Calculations on Fe5Ni3 (P4/mmm) with r2SCAN yield a plasma frequency anisotropy ω_p,mid/ω_p,max along the principal axes of 1, a solar absorptance α_s (flat surface) of 36 %, a daylight transmittance at a film thickness of 10 nm of 19 %, a negative of the ratio of the real to the imaginary part of the permittivity at 633 nm of 0.06, a R(633 nm) of 57 % and a ΔR between polarizations at 633 nm of 5 points.

Calculations on orthorhombic Sc₄Si₇ (Fmm2) with r2SCAN yield a plasma frequency anisotropy ω_p,mid/ω_p,max along the principal axes of 0.98, a solar absorptance α_s (flat surface) of 39 %, a daylight transmittance at a film thickness of 10 nm of 18 %, a negative of the ratio of the real to the imaginary part of the permittivity at 633 nm of 0.04, a R(633 nm) of 60 % and a ΔR between polarizations at 633 nm of 4 points.

Calculations on pyrochlore Tl₂Mn₂O₇ with r2SCAN (remark: only rough, in a semimetal) yield a plasma frequency anisotropy ω_p,mid/ω_p,max along the principal axes of 1.

With r2SCAN, we obtain for Bi5Ir2O12 (C2/m) (remark: only rough, in a semimetal) a plasma frequency anisotropy ω_p,mid/ω_p,max along the principal axes of 0.59.